r2SCAN predicts that Ca3Y3MnS8 (R-3m) has a unit-cell volume (hexagonal axes) of 1034 Å³ and a number of formula units Z of 3.
MACE-MPA-0 (machine-learned potential) gives LaLuO3 (P3m1) a unit-cell volume of 73.37 Å³ and a number of atoms in the cell of 5.
HSE06 gives SmSb2O4Br (P4/mmm) a unit-cell volume (Z = 1) of 132.6 Å³.
r2SCAN gives Nb4Re (R-3m) a unit-cell volume (hexagonal axes) of 257.4 Å³, a number of atoms in the cell of 15 and a volume per atom of 17.16 Å³.
PBEsol gives NbCu2Co (P4/mmm) a unit-cell volume of 50.59 Å³, a number of atoms in the cell of 4 and a volume per atom of 12.65 Å³.
r2SCAN gives Y2CuZn3 (Pmm2) a unit-cell volume (Z = 1) of 117.2 Å³.
PET-OMAD-S (machine-learned potential) predicts that GaAl2P3 (I-4m2) has a unit-cell volume of 244.2 Å³, a number of atoms in the cell of 12 and a volume per atom of 20.35 Å³.
r2SCAN predicts that HgS (P6_3mc) has a unit-cell volume (Z = 6) of 312.7 Å³.
PET-OMat-S (machine-learned potential) predicts that MgGePAs (R3m) has a unit-cell volume (hexagonal axes) of 296.4 Å³ and a number of formula units Z of 3.
HSE06 predicts that MgHgZnSe3 (Imm2) has a unit-cell volume (Z = 2) of 314.7 Å³.
PET-OMat-S (machine-learned potential) predicts that sphalerite (ZnS) has a unit-cell volume of 161.6 Å³, a number of formula units Z of 4 and a volume per atom of 20.20 Å³.
r2SCAN+rVV10 gives Ni2In-type Co2Ge a unit-cell volume (Z = 2) of 66.38 Å³.
r2SCAN predicts that NaBO2 (P21/c) has a unit-cell volume (Z = 4) of 204.6 Å³.
PET-OMat-S (machine-learned potential) gives TaNbSi2C4 (P-42m) a unit-cell volume (8 atoms) of 99.57 Å³.
PBEsol gives HfNbN2 (P-1) a unit-cell volume of 87.80 Å³, a number of formula units Z of 2 and a volume per atom of 10.98 Å³.
r2SCAN predicts that BaPtIn2Sn (I4mm) has a unit-cell volume of 270.9 Å³, a number of formula units Z of 2 and a volume per atom of 27.09 Å³.
HSE06 gives CaRu2GeP (Fmm2) a unit-cell volume of 335.5 Å³, a number of formula units Z of 4 and a volume per atom of 16.77 Å³.
PET-MAD-S 1.6 (machine-learned potential) gives CsCuPo (P4/nmm) a unit-cell volume of 204.5 Å³ and a number of formula units Z of 2.
r2SCAN predicts that Mn2Co3NiSi2 (R3m) has a unit-cell volume (hexagonal axes) of 267.4 Å³, a number of formula units Z of 3 and a volume per atom of 11.14 Å³.
LDA gives K2SnCl6 (Fm-3m) a unit-cell volume of 891.1 Å³ and a number of atoms in the cell of 36.
r2SCAN gives GaAl4PAs4 (R3m) a unit-cell volume (hexagonal axes) of 670.4 Å³ and a number of formula units Z of 3.
r2SCAN+SOC predicts that CuAsSe (P-3m1) has a unit-cell volume of 128.9 Å³ and a number of atoms in the cell of 6.
r2SCAN predicts that ScGa3O6 (Pna2_1) has a unit-cell volume (40 atoms) of 430.4 Å³.
optB88-vdW predicts that HfSnGe3SiN8 (Pm) has a unit-cell volume (14 atoms) of 190.9 Å³.